Formula; Space group; Theory; Im ε_inter at ħω = 0.5 eV; Im ε_inter at ħω = 0.75 eV; Im ε_inter at ħω = 1 eV; Im ε_inter at ħω = 1.25 eV; Im ε_inter at ħω = 1.5 eV; Im ε_inter at ħω = 2 eV
PtAl2 (platinum dialuminide); Pnma; DFT (r2SCAN); 66; 35; 20; 17; 14; 14
Ca3Zn4Al2; C2/m; DFT (r2SCAN); 79; 44; 31; 26; 27; 16
BaNi3Ag2; P6/mmm; DFT (r2SCAN); 42; 27; 34; 31; 27; 18
AcNiSn2; Cmcm; DFT (r2SCAN); 37; 23; 20; 20; 20; 17